monoclinic SnLa<sub>4</sub>PS<sub>2</sub> (P2/m, #10)
functional: r²SCAN+rVV10
average interband ε₂ between 800 and 2500 nm: 8.3

orthorhombic Al<sub>2</sub>Ca<sub>2</sub>O<sub>5</sub> (Ima2, #46), point defect O<sub>i</sub>, in the growth limit that most favours this defect
functional: r²SCAN with HSE06 band edges
remark: further charges may be stable
defect formation enthalpy with the Fermi energy at midgap: -0.45 eV

Mg2Al2Se5 (P-3m1), Al on Mg's site, in the growth that favours it most
functional: r²SCAN+rVV10 with HSE06 band edges
remark: further charges may be stable
defect formation energy of the +1 charge state for E<sub>F</sub> at the valence band edge: -1.37 eV

hexagonal TaSi<sub>2</sub>(10-10)/cubic ScF<sub>3</sub>(110)
functional: r²SCAN+rVV10 with HSE06 band edges
remark: this method failed a lab check: a barrier's change between two metals on one substrate
φ<sub>Bn</sub>: 1.95 eV
φ<sub>Bp</sub>: 6.84 eV

rhombohedral Hf<sub>5</sub>C<sub>4</sub>N (R-3m, #166)
functional: OFR2
remark: doubtful: it includes the strain energy of another functional's geometry
E<sub>f</sub>: -1.4 eV per atom

orthorhombic GaBO<sub>3</sub> (Pnma, #62)
functional: r2SCAN meta-GGA
K<sub>0</sub>: 203 GPa

orthorhombic BaPd(010)/orthorhombic BaPdS<sub>2</sub>(110) junction
functional: r²SCAN+rVV10
minimum interfacial distance: 2.33 Å
interface dipole (ID): -0.664 eV

orthorhombic Ga<sub>3</sub>Ag<sub>2</sub>Ba (Cmcm, #63)
functional: r2SCAN meta-GGA
optical absorption per unit volume of a small spherical particle in water between 400 and 700 nm: 14 μm²/μm³
optical absorption per unit volume of a small spherical particle in water between 700 and 1350 nm: 3.5 μm²/μm³

Rh2SeSCl2 (Cm)
functional: r²SCAN+SOC
E<sub>g</sub> (r2SCAN+SOC): 1.02 eV

trigonal IrPdLaO<sub>6</sub> (P-31c, #163)
functional: r2SCAN meta-GGA
upper limit of the phonon spectrum: 693 1/cm
mean vibrational frequency: 342 1/cm
Debye characteristic temperature from the first moment of the phonon spectrum: 657 K
largest phonon DOS gap: 60 1/cm
zero-point vibrational energy (ZPVE): 63.7 meV per atom
constant-volume specific heat capacity at 298 K: 0.326 J/g·K

KCuRhF6 (Imma)
functional: r2SCAN meta-GGA
E_above_hull: 21 meV per atom
cohesive energy: 3.83 eV per atom
ρ: 3.88 g cm⁻³

tetragonal InAu<sub>2</sub>Ho<sub>2</sub> (P4/mbm, #127)
functional: r2SCAN meta-GGA
phonon energy at which the cumulative resistivity at 77 K reaches 50% of its total: 6.4 meV

Co2VSn (Fm-3m)
functional: r2SCAN meta-GGA
bandgap calculated with spin–orbit coupling (SOC): 0.00 eV

rhombohedral Y<sub>4</sub>PSe<sub>2</sub> (R-3m, #166)
functional: r²SCAN+rVV10
Y-4d N(E<sub>F</sub>) per eV per Y atom: 0.57
P-3p N(E<sub>F</sub>) per eV per P atom: 0.061
Se-4p N(E<sub>F</sub>) per eV per Se atom: 0.049

orthoferrite FeSmO<sub>3</sub> (Pnma, #62)
functional: r²SCAN+U
ratio of bulk modulus to shear modulus: 2.17
speed of longitudinal sound waves: 6.52 km/s
shear sound velocity: 3.49 km/s
mean sound velocity v<sub>m</sub>: 3.90 km/s
T<sub>D</sub>: 511 K
minimum phonon thermal conductivity: 1.5 W m-1 K-1

amorphous tin-oxygen (33.3 at.% Sn and 66.7 at.% O), point defect Ge<sub>Sn</sub>, mean over sites, Fermi level at the valence band's top, against Ge and grey Sn
functional: r2SCAN meta-GGA
remark: the same calculation in HSE06 failed its lab check; a learned potential made the glass
formation energy for q = +1: -0.07 eV
formation energy for q = 0: 0.09 eV